[GAM] BaPtPd₂Ga₄ [R3̄m, rhombohedral]: density of states within about 0.4 eV of the Fermi level = 0.430 states/eV per atom
[HSE06 hybrid DFT] Ni₅Al₃ [Cmmm, orthorhombic]: density of states within about 0.4 eV of the Fermi level = 0.297 states/eV per atom
[r²SCAN+SOC] MgCuSnS₄ [Imma, orthorhombic], Bi incorporated on the Mg sublattice, 1 in 4: density of states within about 0.4 eV of the Fermi level = 0.511 states/eV per atom
[rev-vdW-DF2] Nb2Ta2S5Se3 [P3m1], at 3 GPa: density of states within about 0.4 eV of the Fermi level = 0.486 states/eV per atom
[DFT-LDA] Cd₆SnSSe₆ [R3m, rhombohedral]: density of states within about 0.4 eV of the Fermi level = 0.142 states/eV per atom
[r2SCAN meta-GGA] CaY₂Rh₉ [C2/m, monoclinic], neutral interstitial C atom, 36-atom cell: density of states within about 0.4 eV of the Fermi level = 0.873 states/eV per atom
[GGA-PBEsol] Y₃AuZn₂ [P4/mmm, tetragonal]: density of states within about 0.4 eV of the Fermi level = 0.788 states/eV per atom
[r2SCAN meta-GGA] V5Al4 [I4/mmm]: density of states within about 0.4 eV of the Fermi level = 0.600 states/eV per atom